DFT results

With GFN1-xTB (tight binding), we obtain for HfNbZr2S8 (space group C222) a unit cell volume of 534.8 Å³, a number of atoms in the cell of 24 and a volume per atom of 22.28 Å³.
Calculations on HfZrRuN₃ (space group P2₁/m) with PET-OMat-S (machine-learned potential) yield a unit cell volume (12 atoms) of 138.0 Å³.
With DFT (PBE), we obtain for Sr₃CdF₈ (space group Pm3̄m) a unit cell volume (Z = 1) of 191.7 Å³ and a volume per atom of 15.98 Å³.
Calculations on B3AsP2 (space group Imm2) with HSE06+D3 yield a unit cell volume of 142.4 Å³, a number of formula units Z of 2 and a volume per atom of 11.87 Å³.